compound, symmetry, case, theory, result
Ba0.65Sr0.35MoO4, I41/a, substitutionally disordered alloy, DFT-r2SCAN, mean nearest-neighbour Ba–O distance 2.75 angstrom; mean nearest-neighbour Sr–O distance 2.64 angstrom
Sn(S0.8705Te0.1295)2, P-3m1, substitutionally disordered alloy, r²SCAN+rVV10, mean nearest-neighbour Sn–S distance 2.59 angstrom; mean nearest-neighbour Sn–Te distance 2.87 angstrom
CdGe(As0.25P0.75)2, I-42d, substitutionally disordered alloy, r²SCAN+rVV10, mean nearest-neighbour Cd–As distance 2.62 angstrom; mean nearest-neighbour Cd–P distance 2.56 angstrom; mean nearest-neighbour Ge–As distance 2.42 angstrom; mean nearest-neighbour Ge–P distance 2.34 angstrom
Cd0.943Ge0.057Te, F-43m, substitutionally disordered alloy, r²SCAN+rVV10, mean nearest-neighbour Cd–Te distance 2.82 angstrom; mean nearest-neighbour Ge–Te distance 2.88 angstrom